Simulation summary

Ti$_{3}$SnN in #63 was studied in r²SCAN, where its conventional cell volume equals 299.0 Å³ and its number of formula units Z equals 4.